Q: What does DFT (r2SCAN) give for Na₃H₂At [I4/mmm, tetragonal] (biaxial ε∥ = +1%, (001) plane)?
A: The lowest optical phonon at the zone centre (negative if imaginary) is 57.78 cm⁻¹, the mean electronic relative permittivity is 3.398, the long-wavelength refractive index (mean over directions) is 1.843 and the birefringence (extraordinary less ordinary index) is 0.009.

Task: estimate the DFT (PBEsol) result for InNiY [P6̄2m, hexagonal].
Answer: lowest optical phonon at the zone centre (negative if imaginary) 88.01 cm⁻¹